r²SCAN run on Mg4Na3RbF12 (R3) finished: conventional cell volume (hexagonal axes) = 717.0 Å³, number of formula units Z = 3, volume per atom = 11.95 Å³
r²SCAN run on AlV (Pmma) finished: conventional cell volume (Z = 2) = 56.44 Å³, volume per atom = 14.11 Å³
MACE-MPA-0 (machine-learned potential) run on RhNiLa2Ge6 (Amm2) finished: conventional cell volume = 395.0 Å³, number of formula units Z = 2, volume per atom = 19.75 Å³
LDA run on AlB2-type TaB2 (P6/mmm) finished: conventional cell volume (Z = 1) = 26.59 Å³, volume per atom = 8.864 Å³